DFT results

| crystal | space group | theory | cell volume (Z = 2) [Å³] |
|---|---|---|---|
| monoclinic CdPbS2 | #12 | rVV10 | 192.6 |